DFT results

Ba2Sc2O5 (P4/mmm) by r2SCAN -> rms displacement at 298 K (Ba, c) 0.117 Å, rms displacement at 298 K (Ba, perpendicular to c) 0.086 Å, rms displacement at 298 K (Sc, c) 0.065 Å, rms displacement at 298 K (Sc, perpendicular to c) 0.071 Å, rms displacement at 298 K (O, c) 0.132 Å, rms displacement at 298 K (O, perpendicular to c) 0.095 Å
Fe2(HPO3)3 (P63/m) by HSE06 -> sizes of the largest moments within atomic spheres (Fe) 4.05 μB
VP2O7 (C2/c), evaluated at temperature T = 300 K by r²SCAN+U -> lattice thermal conductivity within one 100 nm grain (a) 4.7 W/(m K), lattice thermal conductivity within one 100 nm grain (b) 4.7 W/(m K), lattice thermal conductivity within one 100 nm grain (c) 4.9 W/(m K)
intermetallic CaPd2Cu3 (P6/mmm) by r2SCAN -> reflectance (450 nm) 47 %, reflectance (550 nm) 53 %, reflectance (633 nm) 59 %, reflectance (650 nm) 59 %
famatinite Cu3SbS4 (I-42m), +1% uniaxial strain along [100] by r2SCAN -> lowest optical phonon at the zone centre (negative if imaginary) 72.37 cm⁻¹
Na2ZrSeO6 (R-3), -1% biaxial strain in the (0001) plane by HSE06 -> lattice constant a 5.318 Å, lattice constant c 13.27 Å, density 4.784 g/cm³, mean distance to the nearest neighbour 1.921 Å, shortest distance from Zr to its first shell of neighbours 2.057 Å, longest distance from Zr to its first shell of neighbours 2.057 Å
Sr3MgTa2O9 (P-3m1) by r²SCAN shifted to the HSE06 gap -> refractive index at 589 nm (across c) 2.02, refractive index at 589 nm (along c) 2.00
MoCaSrRaO6 (F-43m) by r2SCAN -> quadrupole coupling size (O) 0.556 MHz, highest NQR line (O) 0.162 MHz
HgCu2SiSeS3 (Cm) by r2SCAN -> field gradient Vzz (Cu) 1.62 ×10²¹ V/m², field gradient's asymmetry (Cu) 0.27, quadrupole coupling size (Cu) 8.59 MHz, highest NQR line (Cu) 4.35 MHz, field gradient Vzz (Si) 0.62 ×10²¹ V/m²
C19H14Cl2N2O (P-1) by r²SCAN+rVV10 -> hole mass (at 6° from a) 4.9 m_e, hole mass (at 23° from [1−1−1]) 33 m_e
bismuth vanadium oxide (BiV3O9) (C222_1), mobile electrons by r²SCAN with spin–orbit coupling (remark: The electrons are so heavy that they may hop rather than move in bands, which the calculation assumes) -> Seebeck coefficient at 900 K (doping 1e+18 per cm³) -783 μV/K, Seebeck coefficient at 900 K (doping 1e+19 per cm³) -585 μV/K, Seebeck coefficient at 900 K (doping 1e+20 per cm³) -386 μV/K, Seebeck coefficient at 900 K (doping 1e+21 per cm³) -185 μV/K
gallium molybdenum fluoride (GaMoF6) (R-3) by r²SCAN+U -> energy of formation -2.86 eV/atom